AgTlGeH6 (space group P312) by SevenNet-l3i5 (machine-learned potential) → conventional cell volume (Z = 1) 125.7 Å³
IrPtCu (space group P3m1) by SCAN → conventional cell volume 39.99 Å³, number of formula units Z 1, volume per atom 13.33 Å³
LiAsSe2 (space group R-3m) by r2SCAN+rVV10 → conventional cell volume (hexagonal axes) 242.3 Å³, number of formula units Z 3, volume per atom 20.19 Å³
HfZr3Co4Zn2 (space group C2) by GGA-PBEsol (remark: doubtful: it relaxed to a cell whose proportions differ from the given one's by over 8%) → conventional cell volume 303.2 Å³, number of formula units Z 2
GeF2 (space group P212121) by r2SCAN+D4 → conventional cell volume (12 atoms) 187.7 Å³
MgBeO2 (space group I-42d) by r²SCAN → conventional cell volume 144.5 Å³, number of atoms in the cell 16
Ba3As2Bi (space group P-62m) by PET-OMat-S+D3(BJ) (machine-learned potential) → conventional cell volume (Z = 2) 463.9 Å³
YInO3 (space group P63cm) by MACE-MPA-0 (machine-learned potential) → conventional cell volume (Z = 6) 435.4 Å³
Ga3AlAs4 (space group P3m1) by r²SCAN → conventional cell volume 182.3 Å³, number of atoms in the cell 8
FeTaN2 (space group P63/mmc) by r²SCAN → conventional cell volume (Z = 2) 80.24 Å³
Pt2NiCu9 (space group P4/mmm) by SevenNet-0 (machine-learned potential) → conventional cell volume (12 atoms) 149.1 Å³, volume per atom 12.43 Å³
IrSi2 (space group I4/mcm) by PET-OMat-S (machine-learned potential) → conventional cell volume (12 atoms) 174.1 Å³